DFT results

At the r2SCAN+rVV10 level, orthorhombic LaP₃O₉ (lanthanum metaphosphate) in C222₁, no. 20 shows a depth of the self-trapped hole's level of 2.68 eV and a hole self-trapping energy of 1.064 eV.